First-principles data

## filled skutterudite Ru4LaAs12 (space group Im-3, cubic), (110) slab, terminated by As over 2 As
r2SCAN results
work function: 4.7 eV

## tetragonal Ga4Ca (space group I4/mmm, tetragonal), (101) slab, terminated by half a layer of Ca over Ga
r2SCAN results
work function: 3.3 eV